Calculated properties

Formula	Symmetry	Method	Result
La3Ru2Ga7	Cmmm	r2SCAN	electron occupation of the 4s subshell per gallium atom 1.1; normalized first moment of the occupied Ga 4s projected density of states about EF -6.52 eV; electron occupation of the 4p subshell per gallium atom 1.8; normalized first moment of the occupied Ga 4p projected density of states about EF -2.75 eV
Fr2NiH6	Fm-3m	r2SCAN	electron occupation of the 3d subshell per nickel atom 8.7; occupied Ni 3d band center relative to the valence band maximum -0.60 eV; electron occupation of the 1s subshell per hydrogen atom 1.3; occupied H 1s band center relative to the valence band maximum -1.10 eV
LaNiRhGaSn	P4/nmm	r2SCAN	electron occupation of the 5d subshell per lanthanum atom 2.1; normalized first moment of the occupied La 5d projected density of states about EF -2.44 eV; electron occupation of the 4f subshell per lanthanum atom 0.2; normalized first moment of the occupied La 4f projected density of states about EF -1.65 eV; electron occupation of the 3d subshell per nickel atom 8.9; normalized first moment of the occupied Ni 3d projected density of states about EF -1.73 eV
Bi2CmTiNbO9	P21	r2SCAN	occupation number n_5f per Cm atom 7.1; centroid of the occupied Cm 5f PDOS (VBM set to zero) -0.80 eV; electron occupation of the 3d subshell per titanium atom 2.0; occupied Ti 3d band center relative to the valence band maximum -3.57 eV; electron occupation of the 4d subshell per niobium atom 2.5; occupied Nb 4d band center relative to the valence band maximum -4.33 eV
Pd9Cu2In	P4/mmm	r2SCAN	electron occupation of the 4d subshell per palladium atom 9.3; normalized first moment of the occupied Pd 4d projected density of states about EF -2.62 eV; electron occupation of the 3d subshell per copper atom 9.8; normalized first moment of the occupied Cu 3d projected density of states about EF -2.09 eV; electron occupation of the 5s subshell per indium atom 1.1; normalized first moment of the occupied In 5s projected density of states about EF -6.30 eV
HfSbAs	P4/nmm	r2SCAN	electron occupation of the 5d subshell per hafnium atom 3.2; normalized first moment of the occupied Hf 5d projected density of states about EF -2.92 eV; electron occupation of the 5s subshell per antimony atom 1.6; normalized first moment of the occupied Sb 5s projected density of states about EF -9.44 eV; electron occupation of the 5p subshell per antimony atom 3.5; normalized first moment of the occupied Sb 5p projected density of states about EF -2.91 eV
Zr2Ag3In3	Pmmm	r2SCAN	electron occupation of the 4d subshell per zirconium atom 3.2; normalized first moment of the occupied Zr 4d projected density of states about EF -1.56 eV; electron occupation of the 4d subshell per silver atom 9.8; normalized first moment of the occupied Ag 4d projected density of states about EF -4.76 eV; electron occupation of the 5s subshell per indium atom 1.2; normalized first moment of the occupied In 5s projected density of states about EF -5.63 eV
Sc2HfZrN4	P2/m	r2SCAN	electron occupation of the 2p subshell per nitrogen atom 4.2; normalized first moment of the occupied N 2p projected density of states about EF -4.87 eV
Hf3CoGa3	C2/m	r2SCAN	electron occupation of the 4p subshell per gallium atom 2.5; normalized first moment of the occupied Ga 4p projected density of states about EF -2.83 eV
Fe4Co2SnSi	P-4m2	r2SCAN	electron occupation of the 3d subshell per iron atom 6.8; normalized first moment of the occupied Fe 3d projected density of states about EF -2.59 eV; electron occupation of the 3d subshell per cobalt atom 8.0; normalized first moment of the occupied Co 3d projected density of states about EF -2.27 eV; electron occupation of the 5s subshell per tin atom 1.4; normalized first moment of the occupied Sn 5s projected density of states about EF -9.11 eV
Y2TeSeS	C2/m	r2SCAN+rVV10	electron occupation of the 4d subshell per yttrium atom 1.8; electron occupation of the 5s subshell per tellurium atom 1.7; occupied Te 5s band center relative to the valence band maximum -10.18 eV; electron occupation of the 5p subshell per tellurium atom 4.7; occupied Te 5p band center relative to the valence band maximum -1.65 eV; electron occupation of the 4p subshell per selenium atom 4.7
Mg7(HAsO4)4(AsO4)2	P-1	r2SCAN	electron occupation of the 1s subshell per hydrogen atom 0.4; occupied H 1s band center relative to the valence band maximum -6.76 eV; electron occupation of the 4s subshell per arsenic atom 0.5; occupied As 4s band center relative to the valence band maximum -8.51 eV; electron occupation of the 4p subshell per arsenic atom 1.2; occupied As 4p band center relative to the valence band maximum -4.64 eV
AgIBr	P-1	r2SCAN+rVV10	electron occupation of the 4d subshell per silver atom 9.9; occupied Ag 4d band center relative to the valence band maximum -2.90 eV; electron occupation of the 5p subshell per iodine atom 5.0; occupied I 5p band center relative to the valence band maximum -2.57 eV; electron occupation of the 4p subshell per bromine atom 5.5; occupied Br 4p band center relative to the valence band maximum -2.76 eV
neptunium tetrabromide (NpBr4)	C2/m	r2SCAN+rVV10	electron occupation of the 6d subshell per neptunium atom 2.2; electron occupation of the 5f subshell per neptunium atom 3.9; occupied Np 5f band center relative to the valence band maximum -0.86 eV; electron occupation of the 4p subshell per bromine atom 5.2; occupied Br 4p band center relative to the valence band maximum -1.89 eV
Zr2FeGa8	P4/mmm	r2SCAN	electron occupation of the 4p subshell per gallium atom 2.0; normalized first moment of the occupied Ga 4p projected density of states about EF -4.16 eV
Zr2PtN	Cmcm	r2SCAN	electron occupation of the 4d subshell per zirconium atom 2.7; normalized first moment of the occupied Zr 4d projected density of states about EF -2.89 eV; electron occupation of the 5d subshell per platinum atom 8.9; normalized first moment of the occupied Pt 5d projected density of states about EF -3.45 eV; electron occupation of the 2p subshell per nitrogen atom 4.1; normalized first moment of the occupied N 2p projected density of states about EF -4.92 eV
Zn2V2O7	P-1	r2SCAN	electron occupation of the 3d subshell per zinc atom 9.9; occupied Zn 3d band center relative to the valence band maximum -4.35 eV; electron occupation of the 3d subshell per vanadium atom 2.9; occupied V 3d band center relative to the valence band maximum -3.59 eV; electron occupation of the 2p subshell per oxygen atom 4.9; occupied O 2p band center relative to the valence band maximum -2.72 eV
lithium indium tungstate (LiInW2O8)	C2/c	r2SCAN	electron occupation of the 5s subshell per indium atom 0.5; occupied In 5s band center relative to the valence band maximum -5.29 eV; electron occupation of the 5p subshell per indium atom 0.7; occupied In 5p band center relative to the valence band maximum -3.79 eV; electron occupation of the 5d subshell per tungsten atom 3.0; occupied W 5d band center relative to the valence band maximum -3.95 eV
Cs2LaTa6O3Br15	P-31c	r2SCAN+rVV10	electron occupation of the 5p subshell per cesium atom 6.0; occupied Cs 5p band center relative to the valence band maximum -7.96 eV; electron occupation of the 5d subshell per lanthanum atom 1.1; occupied La 5d band center relative to the valence band maximum -3.68 eV; electron occupation of the 4f subshell per lanthanum atom 0.2; occupied La 4f band center relative to the valence band maximum -2.95 eV
Cu3Au7Al2	P-1	r2SCAN	electron occupation of the 3d subshell per copper atom 9.8; normalized first moment of the occupied Cu 3d projected density of states about EF -2.67 eV; electron occupation of the 5d subshell per gold atom 9.7; normalized first moment of the occupied Au 5d projected density of states about EF -4.99 eV; electron occupation of the 3p subshell per aluminum atom 2.5; normalized first moment of the occupied Al 3p projected density of states about EF -4.40 eV
V2Fe3Ge2	R3m	r2SCAN	electron occupation of the 4p subshell per germanium atom 3.2; occupied Ge 4p band center relative to the valence band maximum -3.94 eV
Ag8TeCl6	R-3	r2SCAN	electron occupation of the 4d subshell per silver atom 9.9; occupied Ag 4d band center relative to the valence band maximum -2.99 eV; electron occupation of the 5s subshell per tellurium atom 1.8; occupied Te 5s band center relative to the valence band maximum -11.20 eV; electron occupation of the 5p subshell per tellurium atom 4.8; occupied Te 5p band center relative to the valence band maximum -2.59 eV
BaOs2F12	P-1	r2SCAN+rVV10	electron occupation of the 5p subshell per barium atom 6.0; occupied Ba 5p band center relative to the valence band maximum -10.76 eV; electron occupation of the 5d subshell per osmium atom 5.0; occupied Os 5d band center relative to the valence band maximum -4.33 eV; electron occupation of the 2p subshell per fluorine atom 5.5; occupied F 2p band center relative to the valence band maximum -4.05 eV
La5Ir3In2	I213	r2SCAN	electron occupation of the 5s subshell per indium atom 1.2; normalized first moment of the occupied In 5s projected density of states about EF -5.87 eV; electron occupation of the 5p subshell per indium atom 2.0; normalized first moment of the occupied In 5p projected density of states about EF -2.28 eV
NaGaW2O8	P2/c	r2SCAN	electron occupation of the 4s subshell per gallium atom 0.5; occupied Ga 4s band center relative to the valence band maximum -5.88 eV; electron occupation of the 4p subshell per gallium atom 0.7; occupied Ga 4p band center relative to the valence band maximum -3.88 eV; electron occupation of the 5d subshell per tungsten atom 3.0; occupied W 5d band center relative to the valence band maximum -3.87 eV
Ag4ZnIn7	P-3m1	r2SCAN	electron occupation of the 5p subshell per indium atom 2.1; normalized first moment of the occupied In 5p projected density of states about EF -3.54 eV
C9H15N3O6S	P-1	r2SCAN+rVV10	electron occupation of the 2p subshell per carbon atom 2.5; occupied C 2p band center relative to the valence band maximum -5.80 eV; electron occupation of the 1s subshell per hydrogen atom 0.5; occupied H 1s band center relative to the valence band maximum -7.19 eV; electron occupation of the 2p subshell per oxygen atom 4.8; occupied O 2p band center relative to the valence band maximum -3.37 eV
Fe3Ni3Si2	Pmmm	r2SCAN	electron occupation of the 3d subshell per iron atom 6.8; normalized first moment of the occupied Fe 3d projected density of states about EF -3.01 eV; electron occupation of the 3d subshell per nickel atom 8.9; normalized first moment of the occupied Ni 3d projected density of states about EF -2.45 eV; electron occupation of the 3p subshell per silicon atom 3.1; normalized first moment of the occupied Si 3p projected density of states about EF -5.00 eV
Ge3As2Te6	R3m	r2SCAN+rVV10	electron occupation of the 4p subshell per arsenic atom 3.1; normalized first moment of the occupied As 4p projected density of states about EF -4.37 eV; electron occupation of the 5s subshell per tellurium atom 1.8; normalized first moment of the occupied Te 5s projected density of states about EF -11.58 eV; electron occupation of the 5p subshell per tellurium atom 4.0; normalized first moment of the occupied Te 5p projected density of states about EF -3.27 eV
C7H5LaO7S	P-1	r2SCAN+rVV10	electron occupation of the 5d subshell per lanthanum atom 1.1; occupied La 5d band center relative to the valence band maximum -4.57 eV; electron occupation of the 4f subshell per lanthanum atom 0.2; occupied La 4f band center relative to the valence band maximum -3.15 eV; electron occupation of the 1s subshell per hydrogen atom 0.6; occupied H 1s band center relative to the valence band maximum -6.41 eV
Sr2Pt4AgGa3	P-4m2	r2SCAN	electron occupation of the 4p subshell per gallium atom 2.3; normalized first moment of the occupied Ga 4p projected density of states about EF -3.39 eV
MnTiMoO6	P42nm	r2SCAN+U	electron occupation of the 3d subshell per manganese atom 4.9; occupied Mn 3d band center relative to the valence band maximum -3.82 eV; electron occupation of the 3d subshell per titanium atom 1.8; occupied Ti 3d band center relative to the valence band maximum -4.35 eV; electron occupation of the 4d subshell per molybdenum atom 3.4; occupied Mo 4d band center relative to the valence band maximum -4.57 eV